compound, space group, system, theory, net moment [μB/atom], measured
Eu6IO12, R-3, -, DFT-r2SCAN, 1.95, -
Ra6NpO8, Fm-3m, -, DFT-r2SCAN, 0.19, -
MgZr3Co3Ru, Cm, -, DFT-r2SCAN, 0.22, -
Sc11Mg13, Cmmm, -, DFT-r2SCAN, 0.02, -
Pb3TaF11, Cmcm, -, r²SCAN+rVV10, 0.00, -
Ba2MnO3, C2/c, -, r²SCAN+U, 0.00, -
CaYCu2Sn2, P3m1, -, DFT-r2SCAN, 0.00, -
MnGaGe, P4/nmm, -, DFT-r2SCAN, 0.00, saturation moment per atom = 0.553 μB (Cu2Sb type)
Cu3TiTe4, P-43m, -, DFT-PBEsol, 0.00, -
PbRuTeO6, P312, "+2% biaxial strain in the (0001) plane, other dimensions held", LAK, 0.22, -
Ba2ThSn2P4, P-3m1, -, r²SCAN+rVV10, 0.00, -
FeNiZn4Cd2, P4/mmm, -, WC, 0.27, -
CeCo2Ge2, I4/mmm, -, rMS-RPBEl, 0.21, -
bismuth pyrotitanate, P21, -, r²SCAN+U, 0.00, -
Ba2SrNp3N8, R3m, -, DFT-r2SCAN, 0.07, -
CoAlO3, R3c, -, DFT-r2SCAN, 0.00, -